Electrons in Mg2Nb2O7 [#2] was studied in HSE06+SOC, where its peak relaxation-time-normalized power factor at 300 K equals 7.2 ×10¹⁰ W/(m K² s), its peak relaxation-time-normalized power factor at 600 K equals 8.7 ×10¹⁰ W/(m K² s) and its peak relaxation-time-normalized power factor at 900 K equals 8.5 ×10¹⁰ W/(m K² s).

Within r²SCAN+SOC, holes in scheelite zirconium germanate is found to have a peak relaxation-time-normalized power factor at 300 K of 26 ×10¹⁰ W/(m K² s), a peak relaxation-time-normalized power factor at 600 K of 39 ×10¹⁰ W/(m K² s) and a peak relaxation-time-normalized power factor at 900 K of 43 ×10¹⁰ W/(m K² s).

Within r²SCAN+SOC, holes in LiBaGe2 [Pnma] (remark: The undoped crystal's own electrons and holes change the coefficient by 10 μV/K or more up to 10²¹ per cm³ at 300 K, up to 10²¹ at 600 K and up to 10²¹ at 900 K, and the second set's often at heavier doping and lower temperature too. Those values hang on the overlap, and on giving electrons and holes the same relaxation time. r2SCAN can close a real gap. HSE06 gives these bands no gap) is found to have a peak relaxation-time-normalized power factor at 300 K of 0.014 ×10¹⁰ W/(m K² s), a peak relaxation-time-normalized power factor at 600 K of 0.081 ×10¹⁰ W/(m K² s) and a peak relaxation-time-normalized power factor at 900 K of 0.34 ×10¹⁰ W/(m K² s).

Holes in ZrTi2N4 [Cmcm] was studied in HSE06+SOC, where its peak relaxation-time-normalized power factor at 300 K equals 2.9 ×10¹⁰ W/(m K² s), its peak relaxation-time-normalized power factor at 600 K equals 11 ×10¹⁰ W/(m K² s) and its peak relaxation-time-normalized power factor at 900 K equals 22 ×10¹⁰ W/(m K² s).